Q: What does r2SCAN+rVV10 give for Cu2ScSi2 [I4/mmm]?
A: The frequency of ⁴⁵Sc's highest NQR line is 1.24 MHz.